Calculated properties

[PET-MAD-S 1.6+D3(BJ) (machine-learned potential)] HgZn2SeTe2 (Imm2): volume of the unit cell = 338.5 Å³, number of formula units Z = 2
[HSE] Cu3Sn (I4/mmm): volume of the unit cell (8 atoms) = 115.6 Å³
[r2SCAN+rVV10] TiRh3Zn2 (P-3m1): volume of the unit cell (Z = 1) = 80.94 Å³
[r²SCAN] Hf2LiGa (Fm-3m): volume of the unit cell (16 atoms) = 283.9 Å³
[rMS-RPBEl] ordered SrS0.25Se0.75 (Pmmm): volume of the unit cell (8 atoms) = 250.5 Å³, volume per atom = 31.31 Å³
[MACE-MPA-0+D3(BJ) (machine-learned potential)] YRhTe (F-43m): volume of the unit cell (12 atoms) = 269.4 Å³
[r²SCAN] Sc2BeAl (Fm-3m): volume of the unit cell = 284.6 Å³, number of atoms in the cell = 16
[PBE+D3(BJ)] MoReS4 (R3m): volume of the unit cell (hexagonal axes) = 307.0 Å³, number of atoms in the cell = 18
[GGA-PBEsol] α-calcium difluoride: volume of the unit cell (Z = 4) = 159.6 Å³, volume per atom = 13.30 Å³
[PET-MAD-S 1.6 (machine-learned potential)] TiPdSi2 (Pmn21): volume of the unit cell = 114.0 Å³, number of atoms in the cell = 8
[RPBE] ZrN (P63/mmc): volume of the unit cell = 49.11 Å³, number of atoms in the cell = 4, volume per atom = 12.28 Å³
[r²SCAN] NbWAl (Cmcm): volume of the unit cell (Z = 4) = 195.5 Å³
[GGA-PBEsol] TcPt3O6 (Cmmm): volume of the unit cell = 223.3 Å³, number of formula units Z = 2, volume per atom = 11.16 Å³
[r2SCAN+rVV10] MoO(PO4) (P4/n): volume of the unit cell (Z = 2) = 159.0 Å³
[r2SCAN+rVV10] Pb2Bi2Se2S3 (P-3m1): volume of the unit cell = 245.0 Å³, number of atoms in the cell = 9
[DFT-LDA] CaNi2SiAs (I4mm): volume of the unit cell = 149.2 Å³, number of atoms in the cell = 10